First-principles data

PBE gives TaSi3C4 (P3m1) (+0.8% uniaxial strain along [0001]) a calculated band gap of 0.00 eV.